First-principles data

Q: What does HSE06 give for a fluorine substitutional on oxygen neighboring a zirconium substitutional on lanthanum in hexagonal La2O3 (remark: a level of Zr_La(0) may be missing)?
A: The complex binding energy (F_O (q = +1) + Zr_La (q = 0) -> (F_O-Zr_La) (q = +1), > 0 is attractive) is 0.21 eV.

Q: What does r2SCAN give for a hafnium substitutional on germanium neighboring a phosphorus substitutional on germanium in α-quartz GeO2 (remark: the host may rearrange around Hf_Ge–P_Ge(-1); the host may rearrange around P_Ge(-1))?
A: The complex binding energy (Hf_Ge (q = 0) + P_Ge (q = -1) -> (Hf_Ge-P_Ge) (q = -1), > 0 is attractive) is 0.77 eV.

Task: estimate the PBE0 result for Ga on Hf's site next to La on Hf's site in HfZrO4 (Pc) (an ordered alloy) (remark: the host may rearrange around Ga_Hf–La_Hf(0)).
Answer: complex binding energy (Ga_Hf (q = 0) + La_Hf (q = 0) -> (Ga_Hf-La_Hf) (q = 0), > 0 is attractive) 1.68 eV

Q: What does HSE06 give for a zinc substitutional on indium neighboring a missing indium atom in InP (remark: Zn_In–v_In can rearrange into a lower defect; v_In can rearrange into a lower defect)?
A: The complex binding energy (Zn_In (q = -1) + v_In (q = -2) -> (Zn_In-v_In) (q = -3), > 0 is attractive) is -0.36 eV.